Calculated properties

crystal; space group; method; conventional cell volume (Z = 2) [Å³]
SmCo₂N₂; I4/mmm; r2SCAN; 115.1